We ran r2SCAN+U on CaLaFe₂O₆ (Pmn2₁, no. 31) and found that its formation energy per atom is -2.5 eV/atom.

We ran r²SCAN on Chevrel-phase SrMo₆S₈ and found that its formation energy per atom is -1.1 eV/atom.

When Cu₃BiTe₄ (I-42m, no. 121) is calculated with LDA (remark: doubtful: it includes the strain energy of another functional's geometry), the formation energy per atom is 0.0 eV/atom.

We ran GGA-PBEsol on IrCu₂ (P-3m1, no. 164) and found that its formation energy per atom is 0.1 eV/atom.

We ran LDA on Ti₈Fe₃Ag (P4/mmm, no. 123) and found that its formation energy per atom is -0.3 eV/atom.

When Ta5Ru (C2/m) is calculated with GGA-PBEsol, the formation energy per atom is -0.2 eV/atom.

We ran GGA-PBEsol on V6C3B (R3) and found that its formation energy per atom is -0.5 eV/atom.

We ran r²SCAN on cubic diamond (C) and found that its formation energy per atom is 0.1 eV/atom. Experiment gives it a formation enthalpy of 1.895 kJ/mol (diamond, 298 K).

When CuAu-type CuGaS₂ is calculated with r²SCAN, the formation energy per atom is -0.7 eV/atom.

When Mg₄Pd₅Cu (P4/mmm, no. 123) is calculated with r²SCAN, the formation energy per atom is -0.6 eV/atom.

We ran HSE06 on RbPbAs (P63mc) and found that its formation energy per atom is -0.4 eV/atom.

We ran GGA-PBEsol on SnCd4S3Se2 (R3m) and found that its formation energy per atom is -0.5 eV/atom.

We ran r2SCAN+rVV10 on CoTi₆N₄ (Cmcm, no. 63) and found that its formation energy per atom is -1.6 eV/atom.

We ran r²SCAN on HfRhAs (Pnma, no. 62) and found that its formation energy per atom is -1.1 eV/atom.

When ThCr2Si2-type BaRu₂As₂ (I4/mmm, no. 139) is calculated with rSCAN, the formation energy per atom is -0.8 eV/atom.

We ran r2SCAN+rVV10 on C₁₇H₁₁FN₄O₃S₂ (P-1, no. 2) and found that its formation energy per atom is -0.1 eV/atom.

We ran B3LYP on Pb₂SiO₄ (P2₁/c, no. 14) and found that its formation energy per atom is -2.0 eV/atom. When Pb2SiO4 (phase not stated) is measured, the formation enthalpy is -1363.1 kJ/mol (298 K).

We ran r²SCAN on AuInTe₄ (C2/m, no. 12) and found that its formation energy per atom is -0.2 eV/atom.

We ran r²SCAN on CoSbS (Pca2₁, no. 29) and found that its formation energy per atom is -0.3 eV/atom.

When V₅Mo₄Zn (P4/mmm, no. 123) is calculated with r²SCAN, the formation energy per atom is -0.1 eV/atom.

When Rh3ReAs4 (Pm) is calculated with r²SCAN, the formation energy per atom is -0.4 eV/atom.

When Mn₂NiCuSb₂ (R3m, no. 160) is calculated with r²SCAN, the formation energy per atom is -0.3 eV/atom.

When La₃Zr₃Pd₈ (R3, no. 146) is calculated with GGA-PBEsol, the formation energy per atom is -0.7 eV/atom.

We ran r2SCAN+U on Mg₈Ni₁₅RhO₂₄ (Cmm2, no. 35) and found that its formation energy per atom is -1.8 eV/atom.